r2SCAN with spin-orbit coupling, self-consistent gives the tungsten iron boride W$_2$FeB$_2$ (P4/mbm) a MCA constant K from self-consistent r2SCAN calculations of 1.15 MJ/m³ and a MAE per magnetic atom (r2SCAN, self-consistent) of 0.3775 meV.